First-principles data

Within r2SCAN+U+rVV10, trigonal Re2TaNi2BiO14 (space group P3) is found to have a total magnetic moment of 0.00 μB/formula unit.